PET-OMAD-S (machine-learned potential) gives D022 titanium trialuminide (I4/mmm, tetragonal) a volume of the conventional unit cell (Z = 2) of 124.8 Å³ and a volume per atom of 15.60 Å³.
AM05 gives RbIF (I4/mmm, tetragonal) a unit-cell volume of 372.4 Å³, a number of atoms in the cell of 12 and a volume per atom of 31.03 Å³.
DFT-PBE predicts that In3Cu5O4 (C2/m, monoclinic) has a unit cell volume of 415.9 Å³ and a number of formula units Z of 2.
DFT-HSE06 predicts that LaGaSe2 (Pmc21, orthorhombic) has a cell volume V of 198.5 Å³, a number of atoms in the cell of 8 and a volume per atom of 24.82 Å³.
DFT-r2SCAN predicts that LiSr4Bi3O12 (Im-3m) has a conventional cell volume of 582.3 Å³ and a number of formula units Z of 2.
DFT-PBEsol gives AlScIn2N4 (I-4m2, tetragonal) a volume of the conventional unit cell of 179.9 Å³, a number of formula units Z of 2 and a volume per atom of 11.24 Å³.
DFT-PBE gives Fe3In2 (R-3m, rhombohedral) a conventional cell volume (hexagonal axes, 30 atoms) of 486.3 Å³ and a volume per atom of 16.21 Å³.
DFT-r2SCAN gives FeRhAl2 (Fm-3m, cubic) a unit-cell volume (16 atoms) of 198.3 Å³.
DFT-PBEsol gives Cr3IrN (Pm-3m, cubic) a unit cell volume (5 atoms) of 53.60 Å³.
r2SCAN+rVV10 gives SnSbAs (P3m1, trigonal) a unit cell volume (3 atoms) of 76.02 Å³.
r2SCAN0 gives cubic scandium(III) oxide (Ia-3, cubic) a volume of the conventional unit cell (80 atoms) of 940.8 Å³ and a volume per atom of 11.76 Å³.
DFT-r2SCAN gives CaCo2Si3 (I4/mmm, tetragonal) a cell volume of 359.5 Å³ and a number of atoms in the cell of 24.
r2SCAN+rVV10 gives Hf3Zr3PdSb2 (P-62m, hexagonal) a unit-cell volume (Z = 1) of 192.0 Å³ and a volume per atom of 21.34 Å³.
PET-OMAD-S (machine-learned potential) gives MgSn5 (R32, rhombohedral) a cell volume (hexagonal axes, Z = 3) of 456.3 Å³.
DFT-PBE gives Tl4CdI6 (P4/mnc, tetragonal) a volume of the unit cell of 893.2 Å³ and a number of formula units Z of 2.
DFT-r2SCAN predicts that Hf2IrRhMn2Ga2 (P-4m2) has a conventional cell volume of 126.3 Å³ and a number of atoms in the cell of 8.
MACE-MPA-0 (machine-learned potential) gives MgAl (Imma, orthorhombic) a unit cell volume (16 atoms) of 310.7 Å³.
DFT-PBE predicts that HfIr (F-43m, cubic) has a cell volume V of 211.5 Å³, a number of formula units Z of 4 and a volume per atom of 26.44 Å³.
r2SCANh predicts that CaGe2O5 (Pbam) has a unit cell volume (Z = 4) of 344.0 Å³ and a volume per atom of 10.75 Å³.
r2SCANh predicts that Mg2SnP2Te (P1) has a unit cell volume (12 atoms) of 328.9 Å³.
DFT-r2SCAN predicts that Na3Pu2TaN6 (C2/m, monoclinic) has a cell volume (24 atoms) of 327.4 Å³.
DFT-HSE06 gives La6As2P3Te (C2/m) a unit-cell volume of 699.2 Å³ and a number of atoms in the cell of 24.
DFT-PBEsol predicts that Co3NiSi4 (R3, rhombohedral) has a unit cell volume (hexagonal axes) of 255.3 Å³ and a number of formula units Z of 3.
DFT-PBEsol gives LaHf2Zn3In6 (C2/m, monoclinic) a conventional cell volume (Z = 2) of 499.3 Å³.
DFT-r2SCAN predicts that InVO4 (I41/amd) has a unit cell volume of 293.3 Å³ and a number of atoms in the cell of 24.
DFT-r2SCAN gives BaRh2Ge2 (I4/mmm, tetragonal) a volume of the unit cell of 214.0 Å³ and a number of atoms in the cell of 10.
LAK predicts that Y2O3 (P6/mmm) has a unit cell volume (Z = 1) of 94.87 Å³.
SevenNet-0 (machine-learned potential) gives BaLa2SnO6 (P4/mmm) a unit cell volume (Z = 1) of 188.4 Å³.
DFT-r2SCAN predicts that In2Ga3P2Sb3 (Imm2) has a unit-cell volume of 546.2 Å³ and a number of atoms in the cell of 20.
DFT-r2SCAN predicts that Li3YSb2 (P-3m1) has a volume of the unit cell (Z = 1) of 128.0 Å³ and a volume per atom of 21.33 Å³.
BEEF-vdW predicts that Gd3O4Br (R-3m, rhombohedral) has a unit cell volume (hexagonal axes) of 429.6 Å³ and a number of atoms in the cell of 24.
DFT-PBEsol predicts that Sr2AgCrO4 (P4/mmm, tetragonal) (remark: not the ground state) has a volume of the unit cell of 112.3 Å³ and a number of atoms in the cell of 8.